Crystal & Symmetry & Case & Functional & Remark & Result \\
\hline
HfAg4Te4 & I-42m & mobile holes (h⁺) & HSE06 with spin–orbit coupling & - & highest power factor over relaxation time (300 K) 6.5 ×10¹⁰ W/(m K² s); highest power factor over relaxation time (600 K) 18 ×10¹⁰ W/(m K² s); highest power factor over relaxation time (900 K) 27 ×10¹⁰ W/(m K² s) \\
InZn2AsO6 & C2/c & mobile holes (h⁺) & HSE06 with spin–orbit coupling & - & highest power factor over relaxation time (300 K) 18 ×10¹⁰ W/(m K² s); highest power factor over relaxation time (600 K) 26 ×10¹⁰ W/(m K² s); highest power factor over relaxation time (900 K) 28 ×10¹⁰ W/(m K² s) \\
SrBa3Ge2 & Ibam & mobile holes (h⁺) & r2SCAN with spin–orbit coupling & The undoped crystal's own electrons and holes change the coefficient by 10 μV/K or more up to 10¹⁹ per cm³ at 300 K, up to 10¹⁹ at 600 K and up to 10²⁰ at 900 K, and the second set's often at heavier doping and lower temperature too. Those values, of which some even have their sign reversed, hang on the gap, and on giving electrons and holes the same relaxation time. r2SCAN usually makes a gap too narrow. HSE06 gives these bands a gap of 0.24 eV & highest power factor over relaxation time (300 K) 6.2 ×10¹⁰ W/(m K² s); highest power factor over relaxation time (600 K) 17 ×10¹⁰ W/(m K² s); highest power factor over relaxation time (900 K) 24 ×10¹⁰ W/(m K² s) \\
TlHgAsS3 & Cmce & electrons & r2SCAN with spin–orbit coupling & - & highest power factor over relaxation time (with a coefficient of at least 100 microvolt per K, 300 K) 4.0 ×10¹⁰ W/(m K² s) \\
Zn2MgP2 & P-3m1 & electrons as charge carriers & HSE06 with spin–orbit coupling & - & highest power factor over relaxation time (300 K) 16 ×10¹⁰ W/(m K² s); highest power factor over relaxation time (600 K) 52 ×10¹⁰ W/(m K² s); highest power factor over relaxation time (900 K) 96 ×10¹⁰ W/(m K² s) \\
Rh2ZnSe4 & Fd-3m & mobile holes (h⁺) & r2SCAN with spin–orbit coupling & The undoped crystal's own electrons and holes change the coefficient by 10 μV/K or more up to 10¹⁹ per cm³ at 600 K and up to 10²⁰ at 900 K, and the second set's often at heavier doping and lower temperature too. Those values, of which some even have their sign reversed, hang on the gap, and on giving electrons and holes the same relaxation time. r2SCAN usually makes a gap too narrow. HSE06 gives these bands a gap of 1.17 eV & highest power factor over relaxation time (300 K) 26 ×10¹⁰ W/(m K² s); highest power factor over relaxation time (600 K) 29 ×10¹⁰ W/(m K² s); highest power factor over relaxation time (900 K) 28 ×10¹⁰ W/(m K² s) \\
alpha′-gallium sesquisulfide & Cc & electrons as charge carriers & HSE06 with spin–orbit coupling & - & highest power factor over relaxation time (300 K) 5.0 ×10¹⁰ W/(m K² s); highest power factor over relaxation time (600 K) 19 ×10¹⁰ W/(m K² s); highest power factor over relaxation time (900 K) 35 ×10¹⁰ W/(m K² s) \\
Nd2O2S & P-3m1 & holes & r2SCAN with spin–orbit coupling & - & highest power factor over relaxation time (300 K) 9.8 ×10¹⁰ W/(m K² s); highest power factor over relaxation time (600 K) 25 ×10¹⁰ W/(m K² s); highest power factor over relaxation time (900 K) 40 ×10¹⁰ W/(m K² s) \\